First-principles data

Task: estimate the r2SCAN result for KEuPO4 (Pnma, #62).
Answer: C11 130 GPa, C12 42.3 GPa, C13 40.2 GPa, C22 122 GPa, C23 45.0 GPa and C33 125 GPa

Task: estimate the r2SCAN+rVV10 result for ordered MoTe0.5S1.5 (P3m1, #156).
Answer: C11 204 GPa, C12 49.8 GPa, C13 11.1 GPa, C33 51.4 GPa, C44 16.2 GPa and C14 0.1 GPa

Q: What does r2SCAN+rVV10 give for Sc5Te4 (I4/m, #87) (remark: elastically unstable)?
A: The C16 is -0.6 GPa.

Q: What does r2SCAN+rVV10 give for CH3O7PrS (P43, #78)?
A: The C11 is 91.2 GPa, the C12 is 10.9 GPa, the C13 is 28.5 GPa, the C33 is 102 GPa, the C44 is 27.5 GPa and the C66 is 10.4 GPa.

Task: estimate the r2SCAN+rVV10 result for Y5SbS5 (C2/m, #12).
Answer: C44 30.8 GPa, C55 59.6 GPa, C66 30.5 GPa, C15 -15.4 GPa, C25 0.6 GPa and C35 22.9 GPa

Task: estimate the r2SCAN result for FeNiP (I-4m2).
Answer: C11 250 GPa, C12 106 GPa, C13 85.0 GPa, C33 238 GPa, C44 74.2 GPa and C66 95.6 GPa

Task: estimate the r2SCAN result for La2Mg2Rh4B (I4/mmm, #139) (remark: elastically unstable).
Answer: C11 139 GPa, C12 69.1 GPa, C13 73.3 GPa, C33 163 GPa, C44 -9.1 GPa and C66 24.7 GPa

Q: What does r2SCAN give for Pd5Cu4In (P4/mmm, #123)?
A: The C11 is 186 GPa, the C12 is 157 GPa, the C13 is 148 GPa, the C33 is 210 GPa, the C44 is 90.8 GPa and the C66 is 96.9 GPa.

Q: What does r2SCAN give for Pt5Ga (Cmmm, #65)?
A: The C11 is 308 GPa, the C12 is 215 GPa, the C13 is 225 GPa, the C22 is 317 GPa, the C23 is 215 GPa and the C33 is 310 GPa.

Q: What does r2SCAN give for Cr2NiRh (P4/mmm, #123)?
A: The C11 is 240 GPa, the C12 is 128 GPa, the C13 is 127 GPa, the C33 is 288 GPa, the C44 is 151 GPa and the C66 is 147 GPa.

Q: What does r2SCAN give for Sr2YPtO6 (P21/c, #14)?
A: The C44 is 60.2 GPa, the C55 is 52.4 GPa, the C66 is 77.4 GPa, the C15 is -4.6 GPa, the C25 is 0.4 GPa and the C35 is 2.3 GPa.

Q: What does r2SCAN give for Y3Fe2Ge4 (C2/m, #12)?
A: The C11 is 127 GPa, the C12 is 82.6 GPa, the C13 is 39.0 GPa, the C22 is 166 GPa, the C23 is 43.3 GPa and the C33 is 196 GPa.

Task: estimate the r2SCAN result for Ti6Zn2CN (Fm-3m, #225).
Answer: C11 352 GPa, C12 74.5 GPa and C44 95.5 GPa

Q: What does r2SCAN+rVV10 give for Ba8IrZn2 (C2/m, #12)?
A: The C44 is 1.5 GPa, the C55 is 6.5 GPa, the C66 is 4.8 GPa, the C15 is 3.6 GPa, the C25 is 0.6 GPa and the C35 is -3.4 GPa.

Task: estimate the r2SCAN result for Sr2NiIrGa4 (Amm2).
Answer: C11 118 GPa, C12 69.4 GPa, C13 35.9 GPa, C22 141 GPa, C23 28.8 GPa and C33 89.9 GPa

Q: What does r2SCAN give for Ti6C3O2 (C2/m, #12)?
A: The C46 is -2.8 GPa.